r²SCAN run on Hf2ReAg in Fm-3m finished: net magnetic moment = 0.00 μB/formula unit
PBE+U run on CsMnBO3 in P213 finished: total spin moment = 0.00 μB/formula unit
optB86b-vdW run on NiAs-type chromium(II) telluride in P63/mmc finished: net moment = 3.64 μB per formula unit
r²SCAN run on Nb6FeIr in Pm-3 finished: net magnetic moment per formula unit = 0.00 μB
r2SCAN+U run on La4Ni3O8 in I4/mmm finished: magnetic moment = 0.00 μB/formula unit
PW91 run on MnCoPt3Ni3 in P-4m2 (remark: another spin order may be lower) finished: net moment = 8.72 μB per formula unit
vdW-DF2 run on VZrSe4 in P-6m2 (remark: another spin order may be lower) finished: net moment = 1.00 μB per formula unit
r2SCAN+rVV10 run on Nd2CuTe4 in P21 (remark: 4f moments left out) finished: magnetic moment = 0.00 μB/formula unit
r²SCAN run on MnPt4 in I4/m finished: magnetic moment = 0.00 μB per formula unit
r2SCAN+rVV10 run on BaGe3 in P63/mmc finished: net moment = 0.00 μB/formula unit
r²SCAN run on Tl2In2Ga2Te9 in P-4 finished: net moment per formula unit = 0.00 μB
r²SCAN run on CrV2CN2 in Fmmm (remark: doubtful) finished: magnetic moment = 0.00 μB/formula unit